Computed values

orthorhombic dicalcium silicide (Pnma); DFT-r2SCAN; α_e 0.476; electron-polaron binding energy E_b 15 meV; effective mass of the electron polaron 0.31 m_0; Fröhlich α (holes) 0.683; binding energy of the hole polaron 22 meV; effective mass of the hole polaron 0.57 m_0
Li4CaBi2 (R-3m); DFT-r2SCAN; Bi 6s electron count per atom (filled states) 1.7; occupied Bi 6s band center relative to the valence band maximum -10.34 eV; Bi 6p electron count per atom (filled states) 4.9; occupied Bi 6p band center relative to the valence band maximum -1.77 eV
tetragonal RbNdTa₂O₇ (P4/mmm); DFT-r2SCAN (remark: 4f levels left out); first-order pressure coefficient of the electronic gap 8.6 meV/GPa; calculated band gap volume deformation potential -0.70 eV; incompressibility K 81.7 GPa
hexagonal ScCu₂In (P6₃/mmc); DFT-r2SCAN; Sc 3d contribution to N(E_F) in states per eV per Sc atom 0.87; Cu 3d contribution to N(E_F) in states per eV per Cu atom 0.063; In 5s contribution to N(E_F) in states per eV per In atom 0.015; In 5p contribution to N(E_F) in states per eV per In atom 0.17
tetragonal CaNiCoF₆ (P4₂nm); r2SCAN+U; vib. free energy (50 K) 49 meV per atom; vib. free energy (100 K) 46 meV per atom; vib. free energy (200 K) 34 meV per atom; vib. free energy (298 K) 13 meV per atom; vib. free energy (600 K) -92 meV per atom; vib. free energy (1000 K) -289 meV per atom
cubic Sr₂BiFeO₆ (Fm-3m); r2SCAN + spin-orbit coupling; MAE per unit volume -1.26 MJ/m³
Fd-3m ZrW2(111) on P-3m1 La2O3(0001); r2SCAN+rVV10 with HSE06 band edges (remark: this method failed a lab check: a barrier's change between two metals on one substrate); electron injection barrier 1.39 eV; hole injection barrier 3.89 eV
LiBiO3 (Pccn); DFT-r2SCAN; shear modulus G 56.7 GPa; Young's modulus of elasticity 143 GPa; negative ratio of transverse to axial strain 0.26; D_calc 7.46 g/cc; incompressibility K 96.8 GPa; A^U 0.63
tetragonal HgAu₂O₄ (I4₁/a); r2SCAN shifted to the HSE06 gap; real part of the refractive index at 589 nm with the electric field perpendicular to c 2.76; n_c(589 nm) 2.94
orthorhombic BaHgS₂ (Pmc2₁), free carriers (electrons); r2SCAN + spin-orbit coupling; Seebeck coefficient S at T = 600 K and doping concentration 1e+18 cm⁻³ -472 μV/K; Seebeck coefficient S at T = 600 K and doping concentration 1e+19 cm⁻³ -278 μV/K; Seebeck coefficient S at T = 600 K and doping concentration 1e+20 cm⁻³ -111 μV/K
rhombohedral indium gallium zinc oxide (ZnInGaO₄) (R3m), Zr(Ga) center, in the growth environment that most promotes this defect; r2SCAN with HSE06 band edges (remark: further charges may be stable); defect formation energy at the valence band maximum (q = +1) -1.84 eV; defect formation energy at the valence band maximum (q = 0) 1.14 eV
parageorgbokiite (Cu₅O₂(SeO₃)₂Cl₂); DFT-r2SCAN; ΔE to next VB (same spin) 0.00 eV
tetragonal Ag₂HgSnS₄ (I-42m), holes; HSE06 + spin-orbit coupling; (S²σ/τ)_max at T = 300 K subject to abs(S) ≥ 100 μV/K 11 ×10¹⁰ W/(m K² s)
SrLa3Mn4Sn4 (P4mm), (001) surface; DFT-r2SCAN; specific surface energy 0.57 J m-2
orthorhombic Pr₃Au₆Sn₅ (Pmmn); DFT-r2SCAN; Pr 5d electron count per atom (filled states) 2.3; Pr 5d-band center vs. E_F (occupied states) -2.49 eV; Au 5d electron count per atom (filled states) 9.6; Au 5d-band center vs. E_F (occupied states) -5.00 eV; Sn 5s electron count per atom (filled states) 1.5; Sn 5s-band center vs. E_F (occupied states) -7.68 eV
interface between Al(001) and Pd₂Si(11−21) (Fe2P type); r2SCAN+rVV10; interfacial distance 1.74 Å
monoclinic Sr₂Cu₂Ga₃ (C2/m); DFT-r2SCAN; unscreened Drude plasma energy 4.34 eV; lowest of the three principal unscreened plasma energies 3.58 eV; lowest plasmon energy 11.90 eV; −ε_1/ε_2 at 633 nm 0.26; solar absorptance at zero transmittance 40 %; light transmittance τ_v of a 10 nm layer 28 %
tetragonal BaGa₃Si (I4mm); DFT-r2SCAN; formation energy per atom -0.41 eV atom⁻¹
amorphous Ga68In32 oxide; r2SCAN+rVV10 (remark: a learned potential made the glass); material density 5.84 g/cc
tetragonal NiRh₂Zn₃ (P4/mmm); SevenNet-0 (machine-learned potential); lowest ω_opt(Γ) (< 0 if imaginary) 99.27 cm⁻¹
Cu2HgGeSe3S (Cm); DFT-r2SCAN; single-crystal elastic constant C44 34.7 GPa; single-crystal elastic constant C55 34.8 GPa; single-crystal elastic constant C66 16.2 GPa; single-crystal elastic constant C15 -0.8 GPa; single-crystal elastic constant C25 0.2 GPa; single-crystal elastic constant C35 -1.2 GPa
tetragonal DyBi₂O₄Cl (P4/mmm); DFT-r2SCAN; average atomic basin volume of dysprosium from Bader analysis 12.9 Å³; average atomic basin volume of bismuth from Bader analysis 19.9 Å³; average atomic basin volume of oxygen from Bader analysis 13.1 Å³; average atomic basin volume of chlorine from Bader analysis 28.4 Å³
tetragonal Mg₆As₃P (P4₂/nmc); derived from AMSET without the carriers' screening of phonons (r2SCAN's bands fitted to HSE06's, with spin-orbit coupling), and from the phonons' Boltzmann equation (r2SCAN+rVV10); n-type zT_max at 900 K with κ_lat extrapolated from 300 K 0.38
trigonal KOsAlH₆ (P312); HSEsol; conduction-band effective mass 0.88 m_0